* Heusler ZrCo2Sn: r2SCAN conventional cell volume (Z = 4) 245.6 Å³
* Sr2NbSnO6 in P4/mmm: optB88-vdW+U unit-cell volume (Z = 1) 138.6 Å³
* Ge6AsNO8F6 in R3: rev-vdW-DF2 conventional cell volume (hexagonal axes) 1053 Å³, number of atoms in the cell 66, volume per atom 15.95 Å³
* Ga4As3P in P-43m: LDA cell volume 173.9 Å³, number of formula units Z 1